Calculated properties

[optB86b-vdW] strontium arsenide (Sr3As2) (space group Immm, orthorhombic) (remark: doubtful: it includes the strain energy of another functional's geometry): ΔE relative to P-3m1 = 115.9 meV/atom